DFT results

We ran r2SCAN, with HSE06's ε∞ on Bi2FeS4 [Pnma] and found that its max. Gamma-point phonon frequency (incl. LO/TO splitting) is 335 cm-1.